First-principles data

## monoclinic TcCaO4Br [C2/m]
DFT (r2SCAN) results
quadrupole coupling size (Tc): 1.77 MHz
highest NQR line (Tc): 0.279 MHz
field gradient Vzz (Br): -4.69 ×10²¹ V/m²
field gradient's asymmetry (Br): 0.47
quadrupole coupling size (Br): 35.0 MHz
highest NQR line (Br): 18.1 MHz

## hexagonal CuCo4La [P-6m2]
DFT (r2SCAN) results
quadrupole coupling size (Cu): 28.2 MHz
highest NQR line (Cu): 14.1 MHz

## tetragonal CuPd2Ti [I4/mmm]
DFT (r2SCAN) results
quadrupole coupling size (Pd): 54.1 MHz
highest NQR line (Pd): 16.2 MHz
field gradient Vzz (Cu): -4.53 ×10²¹ V/m²
field gradient's asymmetry (Cu): 0.00
quadrupole coupling size (Cu): 24.1 MHz
highest NQR line (Cu): 12.0 MHz

## TiCrSb [Pnma]
DFT (r2SCAN) results
quadrupole coupling size (Cr): 7.26 MHz
highest NQR line (Cr): 3.70 MHz
field gradient Vzz (Sb): -3.21 ×10²¹ V/m²
field gradient's asymmetry (Sb): 0.40
quadrupole coupling size (Sb): 42.2 MHz
highest NQR line (Sb): 12.3 MHz

## hexagonal Rh6MgGeAs3 [P-6m2]
DFT (r2SCAN) results
quadrupole coupling size (Ge): 2.31 MHz
highest NQR line (Ge): 0.385 MHz
field gradient Vzz (As): -8.03 ×10²¹ V/m²
field gradient's asymmetry (As): 0.77
quadrupole coupling size (As): 60.4 MHz
highest NQR line (As): 33.0 MHz

## hexagonal Zn3Ir2NiLa3 [P-62m]
DFT (r2SCAN) results
quadrupole coupling size (Ni): 4.30 MHz
highest NQR line (Ni): 2.15 MHz
field gradient Vzz (Zn): 2.55 ×10²¹ V/m²
field gradient's asymmetry (Zn): 0.12
quadrupole coupling size (Zn): 7.53 MHz
highest NQR line (Zn): 2.25 MHz

## triclinic C13H8BrN3O [P-1]
r2SCAN+rVV10 results
quadrupole coupling size (Br): 657 MHz
highest NQR line (Br): 329 MHz

## LaScRhSi2 [I-4m2]
DFT (r2SCAN) results
quadrupole coupling size (Sc): 7.02 MHz
highest NQR line (Sc): 1.50 MHz
field gradient Vzz (Rh): 0.96 ×10²¹ V/m²
field gradient's asymmetry (Rh): 0.00
field gradient Vzz (Si): -3.92 ×10²¹ V/m²
field gradient's asymmetry (Si): 0.24